Simulation summary

hexagonal MnS (P63/mmc) was studied in PET-OMat-S (machine-learned potential), where its unit cell volume (4 atoms) equals 60.39 Å³. trigonal FrRbAg2Te2 (P-3m1) was studied in rev-vdW-DF2, where its volume of the conventional unit cell equals 216.2 Å³, its number of formula units Z equals 1 and its volume per atom equals 36.04 Å³. monoclinic Na3Sr2PaO6 (C2/m) was studied in r²SCAN, where its unit cell volume equals 370.8 Å³, its number of formula units Z equals 2 and its volume per atom equals 15.45 Å³. Within r²SCAN, rhombohedral NaVI3 (R-3) is found to have a cell volume (hexagonal axes) of 1017 Å³, a number of formula units Z of 6 and a volume per atom of 33.89 Å³. monoclinic CaGdTiMoO6 (P21) was studied in r2SCAN+U, where its cell volume V (Z = 2) equals 240.4 Å³. tetragonal Ba2ZnMoO6 (P4/mmm) was studied in HSE, where its unit cell volume (Z = 1) equals 136.8 Å³ and its volume per atom equals 13.68 Å³. Within MS2, W (P6/mmm) is found to have a unit cell volume (3 atoms) of 47.98 Å³. rock-salt NpSb was studied in HSE, where its unit-cell volume equals 241.3 Å³ and its number of atoms in the cell equals 8.